Computed values

Na2SrPbF6 (R3) / HSE06 hybrid DFT / calculated lowest direct bandgap: 6.18 eV / calculated Eg^SOC: 5.80 eV / calculated spin-orbit-corrected direct band-gap energy: 5.82 eV
orthorhombic bismuth chromium oxide (Bi3CrO7) (C222_1) / HSE06 hybrid DFT / calculated lowest direct bandgap: 0.66 eV / calculated Eg^SOC: 0.61 eV
monoclinic FeSeF7 (C2/c) / r²SCAN+U+rVV10 / calculated lowest direct bandgap: 3.23 eV
tetragonal thallium plutonium oxide (Tl4PuO5) (I4/m) / HSE06 hybrid DFT / calculated lowest direct bandgap: 1.82 eV
hexagonal KSc(C2O4)2·2H2O (P6_222) / HSE06 hybrid DFT / calculated lowest direct bandgap: 5.20 eV / calculated Eg^SOC: 5.14 eV
tetragonal gold indium selenide (AuIn5Se8) (P-42m) / HSE06 hybrid DFT / calculated lowest direct bandgap: 0.97 eV / calculated Eg^SOC: 0.89 eV / calculated spin-orbit-corrected direct band-gap energy: 0.89 eV
C10H8F3LiN4O (P-1) / HSE06 hybrid DFT / calculated lowest direct bandgap: 4.54 eV / calculated Eg^SOC: 4.52 eV
orthorhombic francium cerium zinc telluride (FrCeZnTe3) (Cmcm) / r²SCAN+rVV10 / calculated lowest direct bandgap: 1.05 eV / calculated Eg^SOC: 1.00 eV
triclinic C34H22F4 (P-1) / r²SCAN+rVV10 / calculated lowest direct bandgap: 2.25 eV
orthorhombic cesium yttrium bismuth telluride (Cs2YBiTe) (Pbcm) / HSE06 hybrid DFT / calculated lowest direct bandgap: 1.54 eV / calculated Eg^SOC: 1.36 eV
orthorhombic cesium potassium copper sulfide (CsK2CuS2) (Pnnm) / HSE06 hybrid DFT / calculated lowest direct bandgap: 3.67 eV / calculated Eg^SOC: 3.39 eV
tetragonal Rb4ICl3 (I4/mmm) / r²SCAN+rVV10 / calculated lowest direct bandgap: 4.85 eV / calculated Eg^SOC: 4.56 eV